{"compound": "Na2GeBr2Cl2", "space_group": "Cmmm, #65", "system": "+3% strain along [010], no Poisson relaxation", "method": "r²SCAN", "lowest optical phonon at the zone centre (negative if imaginary) [cm⁻¹]": -39.82, "mean electronic relative permittivity": 3.401, "long-wavelength refractive index (mean over directions)": 1.844}
{"compound": "Zn6Au8Ag", "space_group": "R-3, #148", "method": "r²SCAN", "field gradient's asymmetry (Ag)": 0.00, "field gradient Vzz (Zn) [×10²¹ V/m²]": 4.05, "field gradient's asymmetry (Zn)": 0.23, "quadrupole coupling size (Zn) [MHz]": 12.0, "highest NQR line (Zn) [MHz]": 3.55}
{"compound": "Sc3Co2Ag3", "space_group": "P-62m", "method": "r²SCAN", "volume [Å³ per atom]": 17.0}
{"compound": "Fe3OF5", "space_group": "Cmmm, #65", "method": "r²SCAN+U", "Curie Weiss temperature [K]": -504}
{"compound": "SnPb5S5Se", "space_group": "P3m1, #156", "system": "biaxially strained by +3.6% in the (0001) plane", "method": "r²SCAN", "remark": "without LO-TO splitting", "highest zone-center phonon [cm⁻¹]": 222}
{"compound": "La3SbO3", "space_group": "C2/m", "method": "r²SCAN", "calculated band gap [eV]": 1.00}
{"compound": "ScPd", "space_group": "Pnma", "method": "r²SCAN", "states at the Fermi level per eV per atom of its element (Sc 3d)": 0.73, "states at the Fermi level per eV per atom of its element (Pd 4d)": 0.085}
{"compound": "Ti4GeSiN2", "space_group": "P-6m2, #187", "method": "r²SCAN", "states at the Fermi level per eV per atom of its element (Ti 3d)": 0.67, "states at the Fermi level per eV per atom of its element (Ge 4s)": 0.029, "states at the Fermi level per eV per atom of its element (Ge 4p)": 0.17, "states at the Fermi level per eV per atom of its element (Si 3p)": 0.18, "states at the Fermi level per eV per atom of its element (N 2p)": 0.059}